Computed values

TiZrGe (Ima2) / PBEsol+DMFT (remark: doubtful: differences from other cells or methods may come from unequal k-meshes, smearings or other settings) / linear specific heat coefficient γ 4.839 mJ/(mol K²)
Ti$_{3}$TaCo$_{4}$ (R$\bar{3}$m) / PBEsol+DMFT / linear specific heat coefficient γ 28.360 mJ/(mol K²)